Calculations on monoclinic ordered CoGe$_{0.5}$Si$_{0.5}$ in P2$_1$, monoclinic with r²SCAN (remark: the crystal is unstable) yield an energy released in the reaction with solid sulfur of 1.14 eV per S atom.